r2SCAN meta-GGA run on SrSnB2S6 (R-3) finished: mean atomic volume = 22.6 Å^3/atom